We ran r²SCAN + spin-orbit coupling on Ga2Ir (Cmcm, #63) (remark: The undoped crystal's own electrons and holes change the coefficient by 10 μV/K or more up to 10²¹ per cm³ at 300 K, up to 10²¹ at 600 K and up to 10²¹ at 900 K, and the second set's often at heavier doping and lower temperature too. Those values hang on the overlap, and on giving electrons and holes the same relaxation time. HSE06 gives these bands no gap) and found that its intrinsic electrical conductivity in the a direction divided by the relaxation time at room temperature is 910 ×10¹⁸ per Ω m s, its intrinsic electrical conductivity in the a direction divided by the relaxation time at 600 K is 910 ×10¹⁸ per Ω m s, its intrinsic electrical conductivity in the a direction divided by the relaxation time at 900 K is 900 ×10¹⁸ per Ω m s, its intrinsic σ/τ along b at room temperature is 110 ×10¹⁸ per Ω m s, its intrinsic σ/τ along b at 600 K is 110 ×10¹⁸ per Ω m s and its intrinsic σ/τ along b at 900 K is 110 ×10¹⁸ per Ω m s. We ran DFT (r2SCAN) on D022 Pd3V (I4/mmm, #139) (at 600 K) and found that its cubic anharmonic force as a percentage of the harmonic force at classical thermal displacements is 23, its four-phonon percentage of the total scattering rate of heat-carrying phonons is 13 and its off-diagonal contribution to lattice thermal conductivity in percent is 7. We ran DFT (r2SCAN) on GaZr4C3 (P6_3/mmc, #194) and found that its net magnetization is 0.00 μB/atom. We ran hybrid DFT (HSE06) on SnCoLi2O4 (P2/m, #10) and found that its calculated min. direct gap is 3.50 eV, its calculated density is 5.36 g cm⁻³ and its energy relative to the most stable decomposition products is 24 meV atom⁻¹. We ran r²SCAN + spin-orbit coupling on Pt3FeSc4 (P4/mmm, #123) and found that its μ₀M_spin is 0.10 T. We ran r²SCAN+D4 on Sb2Po2Se (P-3m1, #164) and found that its formation energy per atom is -0.13 eV/atom. When MnTa2B2 (P4/mbm, #127) is calculated with r²SCAN+DMFT at 600 K with a fixed double counting, paramagnetic, from the conductivity under 0.5 eV, the ħω_p (DMFT, σ(ω) integrated from 0 to 0.5 eV) is 4.12 eV. When Mn2SnGe (P-1) is calculated with DFT (r2SCAN), the calculated density is 6.94 g cm⁻³, the energy relative to the most stable decomposition products is 63 meV atom⁻¹, the cohesion energy is 3.47 eV/atom and the Fermi-level density of states is 0.44 per eV per atom. We ran r²SCAN + spin-orbit coupling on Mg2Ca2GeSi (P4mm, #99) (remark: The undoped crystal's own electrons and holes change the coefficient by 10 μV/K or more up to 10¹⁸ per cm³ at 300 K, up to 10¹⁹ at 600 K and up to 10²⁰ at 900 K, and the second set's often at heavier doping and lower temperature too. Those values hang on the gap, and on giving electrons and holes the same relaxation time. r2SCAN usually makes a gap too narrow. HSE06 gives these bands a gap of 0.45 eV) and found that its intrinsic Seebeck coefficient at room temperature with DOS scattering is -146 μV/K, its intrinsic Seebeck coefficient at 600 K with DOS scattering is 3 μV/K and its intrinsic Seebeck coefficient at 900 K with DOS scattering is 49 μV/K. We ran DFT (PBEsol) on CdAg2SiSe2Te2 (Pc, #7) and found that its formation energy per atom is -0.21 eV/atom. We ran hybrid DFT (HSE06) on an As dopant on a Te site paired with a Cl dopant on a Te site in zinc-blende cadmium(II) telluride (F-43m, #216) (remark: the host may rearrange around As_Te–Cl_Te(+2); the host may rearrange around As_Te(+1)) and found that its binding energy (positive = bound) for (As_{Te}-Cl_{Te})^•• from As_{Te}^• + Cl_{Te}^• is 0.14 eV. When the (100) Rb3O4F surface (I4/mmm, #139) (10.1 Å film) is calculated with r²SCAN+D3(BJ), the E_vac − E_F is 3.78 eV.